Simulation summary

Calculations on Na2Pb3Te4 (C2/m, no. 12) with r²SCAN+rVV10 yield an effective electron mass at 16° to the a* axis of 0.21 m0, an electron effective mass in a direction tilted 16 degrees from the c axis of 1.6 m0 and an effective mass of electrons along the crystallographic b axis of 4.5 m0.